Calculated properties

C31H19N3 (space group Cc); rVV10; unit cell volume (Z = 4): 2109 Å³; volume per atom: 9.947 Å³